[DFT (r2SCAN)] Pd2PrSi2 (I4/mmm): Vzz(Pd) = 1.34 ×10²¹ V/m², η of the EFG at Pd = 0.00, magnitude of the Pd quadrupole coupling constant = 21.3 MHz, highest nuclear quadrupole resonance frequency of palladium = 6.40 MHz, Vzz(Si) = 1.47 ×10²¹ V/m², η of the EFG at Si = 0.00